DFT results

Within r2SCAN+U, triclinic LiFeBO3 [P1] is found to have an effective electron mass at 17° to the a* axis of 0.57 m0, an electron effective mass at 8° from c* of 1.0 m0 and an effective mass of electrons at an angle of 17° to the crystallographic b axis of 1.4 m0.
Experiment gives Ti2O3 (R-3c) a work function of 3.9 eV (single crystal, (10-12) face, UHV cleaved). The (11-23) surface of corundum-type Ti2O3 [R-3c] was studied in r2SCAN meta-GGA, where its E_vac − EF equals 2.94 eV.
Experiment gives BaBeF4 (phase not stated) a refractive index of 1.456 (at 589 nm, middle principal value). Within r2SCAN meta-GGA, barite-type BaBeF4 is found to have an ion-clamped dielectric constant of 2.21, a n of 1.49, a refractive index anisotropy (Δn) of 0.014, an optical reflectivity at photon energies below Eg of 0.038, a high-frequency polarizability α∞ of 5.63 Å³ per formula unit and a highest polar LO phonon frequency of 950 cm^-1.
Within r2SCAN meta-GGA, tetragonal calcium palladium gold silicide (CaPdAuSi2) [I-4m2] is found to have an imaginary dielectric function ε2 (interband only) at 0.5 eV of 44, an imaginary dielectric function ε2 (interband only) at 0.75 eV of 29, an imaginary dielectric function ε2 (interband only) at 1 eV of 22, an imaginary dielectric function ε2 (interband only) at 1.25 eV of 17, an imaginary dielectric function ε2 (interband only) at 1.5 eV of 16 and an imaginary dielectric function ε2 (interband only) at 2 eV of 11.